Computed values

Task: estimate the r2SCAN+rVV10 result for Bi4GeTe6S (No. 164).
Answer: total magnetic moment 0.00 μB per formula unit

Q: What does r2SCAN give for Rh2CoIn (No. 225)?
A: The total spin moment is 2.87 μB per formula unit.

Q: What does r2SCAN+rVV10 give for SnSiTe2 (No. 8)?
A: The total magnetic moment is 0.00 μB/formula unit.

Task: estimate the r2SCAN result for Ce4Rh12Si (No. 229).
Answer: magnetic moment per formula unit 0.00 μB

Task: estimate the r2SCAN+rVV10 result for Ag2GeTeS2 (No. 9).
Answer: total spin moment 0.00 μB per formula unit

Q: What does BEEF-vdW give for Ni5Cu2Au2 (Immm) (remark: another spin order may be lower)?
A: The net magnetic moment per f.u. is 1.73 μB.

Task: estimate the r2SCAN result for LaTh2Si6 (No. 191).
Answer: total spin moment 0.00 μB per formula unit

Task: estimate the optB88-vdW result for HfZr2VO8 (I-42m) (remark: another spin order may be lower).
Answer: total spin moment 1.00 μB per formula unit

Task: estimate the TPSS result for PbFe2TiO6 (R3).
Answer: net magnetic moment 0.00 μB per formula unit

Task: estimate the r2SCAN+U result for Ba2YFeO5 (No. 36).
Answer: total magnetic moment 0.00 μB/formula unit

Task: estimate the GAM result for TaNbFe4 (P-3m1) (remark: another spin order may be lower).
Answer: magnetic moment per formula unit 9.00 μB

Q: What does PBEsol give for Li2HgAl (No. 216)?
A: The magnetic moment is 0.00 μB/formula unit.